Task: estimate the GGA-PBEsol result for LaYLiAl [P4mm].
Answer: unit cell volume 101.8 Å³, number of formula units Z 1 and volume per atom 25.46 Å³

Q: What does r2SCAN+rVV10 give for RbZn$_{3}$Sb$_{3}$ [Pm-3n, #223]?
A: The unit cell volume (Z = 2) is 412.3 Å³.

Task: estimate the GGA-PBE result for HgZnGaBi$_{2}$ [P2/m, #10].
Answer: unit cell volume (5 atoms) 144.5 Å³

Q: What does r²SCAN give for TiAgAl$_{2}$ [P3m1, #156]?
A: The unit cell volume (Z = 1) is 65.70 Å³.

Q: What does GGA-PBE give for MnP-type PdSi?
A: The unit cell volume is 120.4 Å³, the number of formula units Z is 4 and the volume per atom is 15.05 Å³.

Task: estimate the GGA-PBEsol result for PdAuAg$_{2}$Sn$_{6}$ [P2, #3].
Answer: unit cell volume 226.4 Å³, number of formula units Z 1 and volume per atom 22.64 Å³

Task: estimate the r2SCAN+rVV10 result for C$_{4}$H$_{4}$CdCl$_{2}$N$_{6}$ [C2/c, #15].
Answer: unit cell volume (136 atoms) 1763 Å³ and volume per atom 12.96 Å³

Task: estimate the PET-OMat-S (machine-learned potential) result for HgSnSe2 [R-3m].
Answer: unit cell volume (hexagonal axes) 312.4 Å³, number of formula units Z 3 and volume per atom 26.03 Å³

Q: What does r2SCANh give for K2CuGa3Se6 [C2/c]?
A: The unit cell volume is 2521 Å³ and the number of atoms in the cell is 96.

Q: What does rSCAN give for Fe$_{6}$GaGe [P4/mmm, #123]?
A: The unit cell volume is 97.38 Å³ and the number of formula units Z is 1.

Q: What does TM give for CaPbGa$_{2}$O$_{5}$ [Cm, #8] (remark: doubtful: the cell isn't fully relaxed)?
A: The unit cell volume (36 atoms) is 468.4 Å³.

Q: What does LDA give for ReSSe [P-6m2]?
A: The unit cell volume (Z = 2) is 105.8 Å³.

Task: estimate the GGA-PBEsol result for Ta$_{3}$PdZn$_{2}$ [P4/mmm, #123].
Answer: unit cell volume 94.95 Å³, number of formula units Z 1 and volume per atom 15.83 Å³

Q: What does r²SCAN give for GdRh$_{4}$B$_{4}$ [P4$_{2}$/nmc, #137]?
A: The unit cell volume is 210.6 Å³ and the number of atoms in the cell is 18.

Task: estimate the r²SCAN result for MgSi2C2 [P-6m2].
Answer: unit cell volume 56.95 Å³ and number of formula units Z 1

Q: What does r²SCAN give for Rh$_{6}$InAl$_{4}$Sn [P4/mmm, #123]?
A: The unit cell volume is 172.2 Å³, the number of atoms in the cell is 12 and the volume per atom is 14.35 Å³.

Q: What does r²SCAN give for Fe$_{3}$GaO$_{6}$ [Pna2$_{1}$, #33]?
A: The unit cell volume is 420.0 Å³, the number of formula units Z is 4 and the volume per atom is 10.50 Å³.

Q: What does PET-OMat-S (machine-learned potential) give for K$_{2}$TiBr$_{4}$I$_{2}$ [C2/m, #12]?
A: The unit cell volume is 676.9 Å³, the number of formula units Z is 2 and the volume per atom is 37.60 Å³.

Task: estimate the r²SCAN result for In$_{8}$PAs$_{3}$Sb$_{4}$ [R3m, #160].
Answer: unit cell volume (hexagonal axes) 1509 Å³ and number of formula units Z 3

Q: What does GGA-PBEsol give for MgCuZn$_{2}$Se$_{4}$ [I-42m, #121]?
A: The unit cell volume (Z = 2) is 362.6 Å³.

Task: estimate the r²SCAN result for HfTiZnN [Cmcm, #63].
Answer: unit cell volume 224.5 Å³ and number of atoms in the cell 16

Task: estimate the GGA-PBE result for Ga$_{2}$Al$_{2}$N$_{3}$As [P3m1, #156].
Answer: unit cell volume 110.3 Å³ and number of formula units Z 1

Q: What does BEEF-vdW give for Y$_{4}$VP$_{2}$Se [P2/m, #10]?
A: The unit cell volume (Z = 1) is 193.5 Å³.

Task: estimate the r²SCAN result for CsKNb$_{2}$O$_{6}$ [P4/mmm, #123].
Answer: unit cell volume 133.8 Å³, number of formula units Z 1 and volume per atom 13.38 Å³

Q: What does GGA-PBEsol give for Al4SbAs3 [Amm2]?
A: The unit cell volume (16 atoms) is 391.4 Å³.

Task: estimate the r²SCAN result for YMnSi [P4/nmm, #129].
Answer: unit cell volume 116.0 Å³, number of atoms in the cell 6 and volume per atom 19.34 Å³

Q: What does r2SCAN+D3(BJ) give for WMo$_{2}$S$_{2}$Te$_{4}$ [P3m1, #156]?
A: The unit cell volume (Z = 1) is 209.5 Å³.

Q: What does PET-OMAD-S (machine-learned potential) give for Ta$_{3}$InC [Cmcm, #63]?
A: The unit cell volume (20 atoms) is 314.7 Å³.

Task: estimate the r²SCAN result for Ge2ZnS2Te [P-3m1].
Answer: unit cell volume (6 atoms) 124.1 Å³

Task: estimate the r²SCAN result for MnPt6Cu [Fm-3m].
Answer: unit cell volume (Z = 4) 470.4 Å³

Task: estimate the WC result for ScAuGe [P6$_{3}$mc, #186].
Answer: unit cell volume (6 atoms) 109.7 Å³

Task: estimate the vdW-DF-C09 result for Pb$_{3}$C$_{2}$Ge [Imm2, #44].
Answer: unit cell volume (Z = 2) 277.5 Å³ and volume per atom 23.12 Å³